Sb2S3 [R-3m] by HSE06+D3 => magnetic moment 0.00 μB per formula unit
CrAsS4 [C2/m] by r2SCAN+rVV10 => magnetic moment 0.00 μB per formula unit